Compound; Space group; Case; Theory; Longest distance from H to its first shell of neighbours [Å]; Change in volume [%]
triclinic C20H17N3O3; P1; at 1.5 GPa; rVV10; 1.101; -8.116